CdMnTe2 (I-42d) by PBEsol (remark: not the ground state) => unit cell volume (16 atoms) 514.7 Å³
WC-type NbN by PET-MAD-S 1.6 (machine-learned potential) => unit cell volume 21.92 Å³, number of formula units Z 1, volume per atom 10.96 Å³
ScRh$_4$Ga$_3$ (Pmmm) by r²SCAN => unit cell volume (8 atoms) 113.7 Å³, volume per atom 14.21 Å³
TaNbSn (I4mm) by r²SCAN => unit cell volume (Z = 2) 114.3 Å³
Hg3Zn5S7Se (P3m1) by r²SCAN => unit cell volume 355.9 Å³, number of atoms in the cell 16
MoSi2-type Hf$_2$Cu by r²SCAN => unit cell volume (6 atoms) 111.1 Å³, volume per atom 18.52 Å³
SrMnZnP (P4/nmm) by HSE06 (remark: doubtful) => unit cell volume 191.5 Å³, number of formula units Z 2
Mn3Al (I4/mmm) by PBEsol => unit cell volume 95.86 Å³, number of atoms in the cell 8
Zr$_4$PtSi$_4$ (C2/m) by r²SCAN => unit cell volume 627.5 Å³, number of formula units Z 4
KV$_2$O$_5$ (Pmmn) by MACE-MPA-0 (machine-learned potential) => unit cell volume (16 atoms) 254.9 Å³
Zn3CdS4 (P-43m) by r²SCAN => unit cell volume 167.4 Å³, number of formula units Z 1, volume per atom 20.92 Å³
InNO$_4$ (P3$_2$21) by PBE => unit cell volume (18 atoms) 187.9 Å³, volume per atom 10.44 Å³
anti-rutile Ti$_2$N by LDA => unit cell volume 71.03 Å³, number of formula units Z 2
BaAu$_2$F$_{12}$ (P$\bar{4}$m2) by r2SCAN+D3(BJ) => unit cell volume (15 atoms) 252.9 Å³
Hg$_3$ZnTe$_4$ (R3m) by PBEsol => unit cell volume (hexagonal axes) 787.4 Å³, number of formula units Z 3
Sn$_2$GeSi$_7$ (R3m) by PBEsol => unit cell volume (hexagonal axes, 30 atoms) 687.3 Å³